DFT-PBEsol predicts that In₅As₄Sb (space group R3m) has a cell volume (hexagonal axes) of 883.3 Å³, a number of atoms in the cell of 30 and a volume per atom of 29.44 Å³.

DFT (LDA) gives InGaSb2 (space group Pmn21) a cell volume of 243.4 Å³, a number of atoms in the cell of 8 and a volume per atom of 30.43 Å³.

DFT-PBE gives RbKAu2 (space group I41/amd) a cell volume of 681.1 Å³ and a number of atoms in the cell of 16.

DFT-r2SCAN predicts that Sr₂Ni₃Sn₃O₁₂ (space group C2) has a cell volume (Z = 2) of 567.6 Å³.

DFT-r2SCAN predicts that Hf₉N₁₀ (space group P2/m) has a cell volume (19 atoms) of 230.5 Å³ and a volume per atom of 12.13 Å³.

SevenNet-0 (machine-learned potential) predicts that VMoC2 (space group R3m) has a cell volume (hexagonal axes, 12 atoms) of 118.1 Å³.

DFT-r2SCAN predicts that Sc₃Pd₂Zn₃Si (space group P6̄2m) has a cell volume of 152.6 Å³ and a number of formula units Z of 1.

OFR2 predicts that BeAg₂F₄ (space group I4̄2m) has a cell volume of 189.1 Å³ and a number of formula units Z of 2.

PET-OMat-S (machine-learned potential) predicts that Sr₂Ni₄Mg₃Zn₃ (space group Cmmm) has a cell volume of 446.3 Å³, a number of atoms in the cell of 24 and a volume per atom of 18.60 Å³.

PET-OMat-S (machine-learned potential) gives Ca6Zn2N (space group Fm-3m) a cell volume of 1000 Å³ and a number of atoms in the cell of 36.

DFT-r2SCAN predicts that CaPt2In7 (space group I4/mmm) has a cell volume of 463.2 Å³, a number of formula units Z of 2 and a volume per atom of 23.16 Å³.

DFT-PBEsol gives Lu₂AuO₂ (space group I4/mmm) a cell volume (Z = 2) of 162.2 Å³.

DFT-PBEsol gives ZrRhSb (space group F4̄3m) a cell volume (Z = 4) of 244.2 Å³.

DFT-PBE predicts that ScBa₂NbO₆ (space group P4/mmm) has a cell volume (Z = 1) of 142.9 Å³.

DFT-PBE gives KGdMo₂O₆ (space group P4/mmm) a cell volume (Z = 1) of 125.0 Å³.

DFT-r2SCAN predicts that GdV (space group P4/nmm) has a cell volume (Z = 2) of 94.68 Å³.

DFT-r2SCAN gives Pt₅ZnGa₂ (space group Cmmm) a cell volume (Z = 2) of 235.0 Å³ and a volume per atom of 14.69 Å³.

DFT-HSE06 predicts that Sc₆Zn₅Si (space group Cmmm) has a cell volume of 444.8 Å³ and a number of formula units Z of 2.

PET-OMat-S (machine-learned potential) gives Cd₂HgSSe₂ (space group I4̄m2) a cell volume (Z = 2) of 346.9 Å³.

PBE+D3(BJ) gives RuPd₄AlI₂ (space group I4/mmm) a cell volume (16 atoms) of 314.2 Å³.

DFT-r2SCAN gives NaPd₂H₄ (space group I4₁/a) a cell volume (28 atoms) of 287.6 Å³.

DFT-PBEsol predicts that PrMn₂GeSi (space group I4mm) has a cell volume (10 atoms) of 159.6 Å³.

DFT-r2SCAN predicts that rhombohedral bismuth has a cell volume (hexagonal axes) of 220.2 Å³, a number of atoms in the cell of 6 and a volume per atom of 36.70 Å³.

DFT-PBEsol gives MgZn₃O₄ (space group Cm) a cell volume of 189.7 Å³ and a number of formula units Z of 2.